DFT results

According to r²SCAN, PtIrHf (space group Cmcm) has a colour CIELAB (L*) of 79, a colour CIELAB (a*) of 0.00, a colour CIELAB (b*) of 2 and a colour CIELAB (C*) of 2.
According to r²SCAN, GaIn3Mg12 (space group P4/mmm) has a colour CIELAB (L*) of 92, a colour CIELAB (a*) of 2, a colour CIELAB (b*) of 0.00 and a colour CIELAB (C*) of 2.
At the r²SCAN level, Mn5Fe3 (space group Cmmm) shows a colour CIELAB (L*) of 83, a colour CIELAB (a*) of 0.00, a colour CIELAB (b*) of 7 and a colour CIELAB (C*) of 7.
According to r²SCAN, BiSc6P4 (space group Cmcm) has a colour CIELAB (L*) of 72, a colour CIELAB (a*) of -2, a colour CIELAB (b*) of 0.00 and a colour CIELAB (C*) of 2.
According to r²SCAN, WMnRu2 (space group Fm-3m) has a colour CIELAB (L*) of 83, a colour CIELAB (a*) of 0.00, a colour CIELAB (b*) of -3 and a colour CIELAB (C*) of 3.
According to r²SCAN, AuPd3Sc4 (space group R-3m) has a colour CIELAB (L*) of 69, a colour CIELAB (a*) of 15, a colour CIELAB (b*) of 25 and a colour CIELAB (C*) of 29.
According to r²SCAN, LaMg16Al12 (space group I-43m) has a colour CIELAB (L*) of 91, a colour CIELAB (a*) of 0.00, a colour CIELAB (b*) of 0.00 and a colour CIELAB (C*) of 0.00.
According to r²SCAN, Ru4BaAs12 (space group Im-3) has a colour CIELAB (L*) of 74, a colour CIELAB (a*) of -3, a colour CIELAB (b*) of -3 and a colour CIELAB (C*) of 4.
According to r²SCAN, Ta2CuAu (space group P4mm) has a colour CIELAB (L*) of 81, a colour CIELAB (a*) of 1, a colour CIELAB (b*) of 1 and a colour CIELAB (C*) of 2.
At the r²SCAN level, ScTe (space group P63/mmc) shows a colour CIELAB (L*) of 54, a colour CIELAB (a*) of 20, a colour CIELAB (b*) of 2 and a colour CIELAB (C*) of 20.
At the r²SCAN level, Al2Au10Ca (space group Fmmm) shows a colour CIELAB (L*) of 88, a colour CIELAB (a*) of -3, a colour CIELAB (b*) of 7 and a colour CIELAB (C*) of 8.
According to r²SCAN, Sn2CuHf6 (space group P-62m) has a colour CIELAB (L*) of 77, a colour CIELAB (a*) of -2, a colour CIELAB (b*) of 5 and a colour CIELAB (C*) of 5.
At the r²SCAN level, Al2IrBa (space group R-3m) shows a colour CIELAB (L*) of 75, a colour CIELAB (a*) of 5, a colour CIELAB (b*) of 7 and a colour CIELAB (C*) of 9.
According to r²SCAN, Ni6La12Si (space group Im-3) has a colour CIELAB (L*) of 79, a colour CIELAB (a*) of 0.00, a colour CIELAB (b*) of 2 and a colour CIELAB (C*) of 3.
According to r²SCAN, BaRuAsF (space group P4/nmm) has a colour CIELAB (L*) of 70, a colour CIELAB (a*) of 4, a colour CIELAB (b*) of 13 and a colour CIELAB (C*) of 14.
According to r²SCAN, GaZnAu2 (space group P4/mmm) has a colour CIELAB (L*) of 90, a colour CIELAB (a*) of 0.00, a colour CIELAB (b*) of 3 and a colour CIELAB (C*) of 3.
According to r²SCAN, SnGa2Ag3 (space group Cmcm) has a colour CIELAB (L*) of 90, a colour CIELAB (a*) of 1, a colour CIELAB (b*) of 3 and a colour CIELAB (C*) of 4.
According to r²SCAN, BaSrIn2 (space group Pmm2) has a colour CIELAB (L*) of 80, a colour CIELAB (a*) of -2, a colour CIELAB (b*) of -3 and a colour CIELAB (C*) of 4.
According to r²SCAN, Zr2IrSi (space group Amm2) has a colour CIELAB (L*) of 81, a colour CIELAB (a*) of -1, a colour CIELAB (b*) of 8 and a colour CIELAB (C*) of 8.
At the r2SCAN+rVV10 level, Te3Se (space group Cmmm) shows a colour CIELAB (L*) of 98, a colour CIELAB (a*) of 0.00, a colour CIELAB (b*) of 0.00 and a colour CIELAB (C*) of 0.00.
According to r²SCAN, ScPt (space group Cmcm) has a colour CIELAB (L*) of 77, a colour CIELAB (a*) of 2, a colour CIELAB (b*) of 0.00 and a colour CIELAB (C*) of 2.
At the r²SCAN level, Pb4AuCa5 (space group P4/mmm) shows a colour CIELAB (L*) of 84, a colour CIELAB (a*) of 0.00, a colour CIELAB (b*) of 25 and a colour CIELAB (C*) of 25.
At the r²SCAN level, NiSc4Ge3 (space group Pmm2) shows a colour CIELAB (L*) of 72, a colour CIELAB (a*) of 3, a colour CIELAB (b*) of 0.00 and a colour CIELAB (C*) of 3.
According to r²SCAN, GaLaCa (space group Cmcm) has a colour CIELAB (L*) of 77, a colour CIELAB (a*) of 1, a colour CIELAB (b*) of -2 and a colour CIELAB (C*) of 3.
According to r²SCAN, CeBeH5 (space group Imm2) has a colour CIELAB (L*) of 54, a colour CIELAB (a*) of 1, a colour CIELAB (b*) of -2 and a colour CIELAB (C*) of 3.
At the r2SCAN+rVV10 level, Zr2SbSe6 (space group C2/m) shows a colour CIELAB (L*) of 62, a colour CIELAB (a*) of 1, a colour CIELAB (b*) of -4 and a colour CIELAB (C*) of 4.
According to r²SCAN, InCuHfMg (space group P4mm) has a colour CIELAB (L*) of 78, a colour CIELAB (a*) of 1, a colour CIELAB (b*) of -3 and a colour CIELAB (C*) of 3.
According to r²SCAN, Nb2CoB2 (space group P4/mbm) has a colour CIELAB (L*) of 77, a colour CIELAB (a*) of 0.00, a colour CIELAB (b*) of 0.00 and a colour CIELAB (C*) of 0.00.
According to r2SCAN+rVV10, CuCa6N (space group C2/m) has a colour CIELAB (L*) of 77, a colour CIELAB (a*) of -2, a colour CIELAB (b*) of 23 and a colour CIELAB (C*) of 23.
At the r2SCAN+rVV10 level, GaSrAs (space group Pnma) shows a colour CIELAB (L*) of 70, a colour CIELAB (a*) of 1, a colour CIELAB (b*) of -3 and a colour CIELAB (C*) of 4.
At the r²SCAN level, PtIrLa (space group Imma) shows a colour CIELAB (L*) of 81, a colour CIELAB (a*) of 2, a colour CIELAB (b*) of 6 and a colour CIELAB (C*) of 6.
According to r²SCAN, Ba2MgZn4Ge3 (space group P-4m2) has a colour CIELAB (L*) of 77, a colour CIELAB (a*) of -1, a colour CIELAB (b*) of 0.00 and a colour CIELAB (C*) of 1.